Calculated properties

ZnPb2Sn3Te5Se (Cm, no. 8) was studied in r2SCAN meta-GGA, where its volume of the conventional unit cell equals 796.4 Å³, its number of atoms in the cell equals 24 and its volume per atom equals 33.18 Å³.
Within r2SCAN meta-GGA, V2PtC (P63/mmc, no. 194) is found to have a unit cell volume of 93.68 Å³, a number of formula units Z of 2 and a volume per atom of 11.71 Å³.
Within r2SCAN meta-GGA, Y2Zn (I4/mcm, no. 140) is found to have a unit cell volume of 324.9 Å³, a number of formula units Z of 4 and a volume per atom of 27.07 Å³.
Within PET-MAD-S 1.6 (machine-learned potential), Ge2MgSSe2 (P-3m1, no. 164) is found to have a conventional cell volume of 127.3 Å³, a number of atoms in the cell of 6 and a volume per atom of 21.21 Å³.
CsBa3GeCl3 (Pm-3m, no. 221) was studied in HSEsol, where its unit cell volume equals 283.5 Å³ and its number of formula units Z equals 1.
Within r2SCAN meta-GGA, Nb2CAs MAX phase (P63/mmc) is found to have a conventional cell volume (8 atoms) of 115.0 Å³.
CsRh5Se8 (C2/m) was studied in r2SCAN meta-GGA, where its unit cell volume (Z = 2) equals 612.4 Å³.
Mo2GeN (P-6m2, no. 187) was studied in r2SCAN meta-GGA, where its unit cell volume (Z = 1) equals 50.92 Å³.
Within HSE06 hybrid DFT, Pb3HgSnS5 (R3m) is found to have a cell volume V (hexagonal axes) of 747.3 Å³, a number of atoms in the cell of 30 and a volume per atom of 24.91 Å³.
Be2Ga2O5 (P21, no. 4) was studied in r2SCAN meta-GGA, where its unit cell volume (Z = 2) equals 179.8 Å³.
Re3B (Cmcm) was studied in GGA-PBE, where its unit cell volume (16 atoms) equals 200.5 Å³.
zinc-blende BAs was studied in GFN1-xTB (tight binding), where its unit-cell volume (Z = 4) equals 104.5 Å³.